First-principles data

| Crystal | Symmetry | Theory | Result |
|---|---|---|---|
| Zr2PtS3Se3 | P3m1 | r²SCAN+D3(BJ) | unit cell volume 204.1 Å³; number of formula units Z 1 |
| Bi2H2ClI3 | P3m1 | DFT (LDA) | unit cell volume 197.2 Å³; number of formula units Z 1; volume per atom 24.65 Å³ |
| Cr3C2 | Pnma | DFT-r2SCAN | unit cell volume 172.6 Å³; number of atoms in the cell 20 |
| intermetallic CoAuCu2Zn4 | Pmmm | SevenNet-l3i5 (machine-learned potential) | unit cell volume (Z = 1) 109.6 Å³ |
| intermetallic Ag7Ga | Fm-3m | DFT-r2SCAN | unit cell volume 545.9 Å³; number of atoms in the cell 32 |
| GeSn4SiN8 | Pm | DFT-PBE | unit cell volume 212.7 Å³; number of formula units Z 1 |
| Ga3VO7 | R3m | r²SCAN+U | unit cell volume (hexagonal axes) 392.0 Å³; number of atoms in the cell 33 |
| trigonal Te | P3221 | PBE+D3(BJ) | unit cell volume (3 atoms) 96.31 Å³ |
| LaInTe2 | Amm2 | mBEEF | unit cell volume (8 atoms) 251.4 Å³ |
| Cu2HgSnS2Te2 | Fmm2 | MACE-MPA-0 (machine-learned potential) | unit cell volume 846.0 Å³; number of atoms in the cell 32 |
| Y4Zr2C5N | Cm | DFT-PBEsol | unit cell volume (24 atoms) 347.2 Å³ |
| intermetallic Sc3NiCu2 | Cmmm | PET-OMat-S (machine-learned potential) | unit cell volume (12 atoms) 200.4 Å³ |